Simulation summary

* orthorhombic Ga₂O₃ (gallium oxide) (#60), +2% (100) biaxial strain, out-of-plane dimension fixed: r2SCAN meta-GGA εs 18; vs observed: unstrained Ga2O3 (β, monoclinic, C2/m): static permittivity 10
* tetragonal ordered YTiSi₀.₇₅Ge₀.₂₅ (#107): DFT (PBEsol) unit-cell edge length a 5.653 angstrom, c-axis lattice parameter 15.06 angstrom, calculated density 4.858 g/cm^3, avg. NN distance rNN 2.765 angstrom